{"formula": "monoclinic V₃O₄ (vanadium oxide)", "sg": "No. 13", "xc": "r²SCAN+U", "net magnetic moment [μB per formula unit]": 0.00}
{"formula": "orthorhombic Cr₃SiB₄", "sg": "No. 47", "xc": "r²SCAN", "net magnetic moment [μB/formula unit]": 0.00}